compound  space group  functional  minimum T with no imaginary phonon modes (SCPH + r²SCAN-corrected MLIP) [K]  SCPH anharmonicity σ at T = 600 K excluding zero-point fluctuations (interatomic potential corrected to the r2SCAN level)  lowest cell-doubling ω_static (SCPH, 600 K, r2SCAN-corrected MLP) [cm-1]  static frequency of the lowest Γ-point optical phonon at 600 K from SCPH with an r2SCAN-corrected potential [cm-1]  lowest static phonon frequency in the supercell at 600 K (SCPH, r2SCAN-corrected potential) [cm-1]  vibrational entropy at 600 K from SCPH with an r2SCAN-corrected machine-learning potential [J/(mol K)]
Ba3ZnON2  P4/mmm  self-consistent phonons (a learned potential corrected by r2SCAN, on DFT's structure as the potential relaxed it when warm)  0.0  0.37  26  60  26  352.1